Computed values

With rMS-RPBEl, we obtain for Ga4NP2As (P3m1) (P3m1 order with 10% unlike pairs) (remark: doubtful: it includes the strain energy of another functional's geometry) an energy relative to the P3m1 ordering with 20% unlike pairs of -0.687 meV atom⁻¹.